Simulation summary

SrAlGeH (No. 156) by r2SCAN+rVV10 -> atomic volume 19.2 Å^3/atom
SrCaAg (P-1) by GGA-PBEsol -> atomic volume 33.6 Å^3/atom
K2Ti4O9 (potassium tetratitanate) (No. 12) by r2SCAN+rVV10 -> atomic volume 13.1 Å^3/atom
ScRu3Ga2 (No. 164) by r²SCAN -> atomic volume 14.3 Å^3/atom
LaPrAg2O5 (No. 8) by SevenNet-0 (machine-learned potential) -> atomic volume 15.5 Å^3/atom
Ba2PaN3 (C2/m) by r²SCAN -> atomic volume 19.5 Å^3/atom
CaBeO2 (No. 122) by r²SCAN -> atomic volume 10.1 Å^3/atom
La2CdPtO6 (No. 148), +2.4% uniaxial strain parallel to [1-100] by PET-OMAD-S+D3(BJ) (machine-learned potential) -> atomic volume 13.5 Å^3/atom
Ba2AuSi (No. 63) by r²SCAN -> atomic volume 35.0 Å^3/atom
W3Ti2Si2C7 (R3m), +1% uniaxial strain along [0001] by GGA-PBEsol -> atomic volume 12.1 Å^3/atom
Nb2Mn3Si (No. 166) by r2SCAN+rVV10 -> atomic volume 13.5 Å^3/atom
MgZnS2 (Cmmm) by HSE -> atomic volume 22.4 Å^3/atom
Ir2PdLi3 (No. 65) by HSE -> atomic volume 12.3 Å^3/atom
VCu3P2 (Cm) by r2SCAN+rVV10 -> atomic volume 12.5 Å^3/atom
Ca2YPt4Ge3 (No. 115) by r²SCAN -> atomic volume 20.2 Å^3/atom
HfSeS4 (No. 2) by r2SCAN+D3(BJ) -> atomic volume 21.9 Å^3/atom
Hf2Mo2TiO10 (R3m) by GGA-PBEsol -> atomic volume 10.0 Å^3/atom
Hg3MoTe2F6 (No. 12) by r2SCAN+U+rVV10 -> atomic volume 19.9 Å^3/atom
Sr3IrC3P2N (No. 6) by HSE -> atomic volume 21.7 Å^3/atom
HfNb3O8 (No. 166) by r²SCAN -> atomic volume 10.4 Å^3/atom
LiAgPb2I6 (No. 146), under 6 GPa pressure by DFT-LDA -> atomic volume 29.4 Å^3/atom
Ca2LuGeN (No. 123) by r²SCAN -> atomic volume 20.6 Å^3/atom
TaW8 (No. 139) by r²SCAN -> atomic volume 16.1 Å^3/atom
AgTeO2F (No. 11) by r2SCAN+rVV10 -> atomic volume 15.6 Å^3/atom